Calculated properties

CsAg2HfF8 (C2/m) by r2SCAN shifted to the HSE06 gap → onset of direct absorption at 10 per μm 1.12 eV, direct absorption at 589 nm 2.1 per μm
ScNaRb$_2$Br$_6$ (Fm$\bar{3}$m) by r2SCAN+rVV10 shifted to the HSE06 gap → onset of direct absorption at 10 per μm 4.90 eV, direct absorption at 589 nm 0.00 per μm, efficiency of an ideal solar cell 0.5 μm thick by direct absorption 0.0 %